{"compound": "C20H20N6O8Zn", "space_group": "P-1", "method": "r²SCAN+rVV10", "mean Bader basin volume (Zn) [Å³]": 9.0, "mean Bader basin volume (C) [Å³]": 8.6, "mean Bader basin volume (O) [Å³]": 16.6, "mean Bader basin volume (N) [Å³]": 14.3, "mean Bader basin volume (H) [Å³]": 4.0}
{"compound": "Ca3AgSn12", "space_group": "P4/mmm", "method": "r2SCAN", "mean Bader basin volume (Ca) [Å³]": 14.5, "mean Bader basin volume (Ag) [Å³]": 21.3, "mean Bader basin volume (Sn) [Å³]": 29.7}
{"compound": "Cr2VMoO6", "space_group": "R3", "method": "r²SCAN+U", "mean Bader basin volume (Cr) [Å³]": 7.8, "mean Bader basin volume (V) [Å³]": 7.9, "mean Bader basin volume (Mo) [Å³]": 12.0, "mean Bader basin volume (O) [Å³]": 11.4}
{"compound": "Zr3Sn2Se8", "space_group": "C2/m", "method": "r²SCAN+rVV10", "mean Bader basin volume (Zr) [Å³]": 13.6, "mean Bader basin volume (Sn) [Å³]": 24.9, "mean Bader basin volume (Se) [Å³]": 33.5}
{"compound": "Hf3Co2Rh", "space_group": "Cmmm", "method": "r2SCAN", "mean Bader basin volume (Hf) [Å³]": 13.9, "mean Bader basin volume (Co) [Å³]": 17.6, "mean Bader basin volume (Rh) [Å³]": 21.8}
{"compound": "La3MgPd2", "space_group": "P4/mmm", "method": "r2SCAN", "mean Bader basin volume (La) [Å³]": 25.5, "mean Bader basin volume (Mg) [Å³]": 29.3, "mean Bader basin volume (Pd) [Å³]": 28.4}
{"compound": "CuFeCrTe4", "space_group": "P4122", "method": "r2SCAN", "mean Bader basin volume (Cu) [Å³]": 16.9, "mean Bader basin volume (Fe) [Å³]": 12.6, "mean Bader basin volume (Cr) [Å³]": 12.1, "mean Bader basin volume (Te) [Å³]": 32.6}
{"compound": "TlI-type stannous sulfide", "method": "r²SCAN+rVV10", "mean Bader basin volume (Sn) [Å³]": 22.0, "mean Bader basin volume (S) [Å³]": 25.8}
{"compound": "GdPoCl", "space_group": "P4/nmm", "method": "r²SCAN+rVV10", "mean Bader basin volume (Gd) [Å³]": 18.0, "mean Bader basin volume (Po) [Å³]": 39.8, "mean Bader basin volume (Cl) [Å³]": 22.9}
{"compound": "NaGd(SeO4)2", "space_group": "P-1", "method": "r2SCAN", "mean Bader basin volume (Na) [Å³]": 9.0, "mean Bader basin volume (Gd) [Å³]": 14.2, "mean Bader basin volume (Se) [Å³]": 8.1, "mean Bader basin volume (O) [Å³]": 15.4}
{"compound": "Ba5Ta2O9Cl2", "space_group": "P63/mmc", "method": "r2SCAN", "mean Bader basin volume (Ba) [Å³]": 25.2, "mean Bader basin volume (Ta) [Å³]": 9.2, "mean Bader basin volume (O) [Å³]": 15.1, "mean Bader basin volume (Cl) [Å³]": 38.4}
{"compound": "FrTlS4", "space_group": "P1", "method": "r²SCAN+rVV10", "mean Bader basin volume (Fr) [Å³]": 40.9, "mean Bader basin volume (Tl) [Å³]": 31.8, "mean Bader basin volume (S) [Å³]": 27.8}